First-principles data

Calculations on tetragonal zircon BiVO4 with r²SCAN yield a dimensionless Fröhlich hole–LO-phonon coupling strength of 2.8 and a dimensionless Fröhlich coupling strength for conduction electrons of 4.5.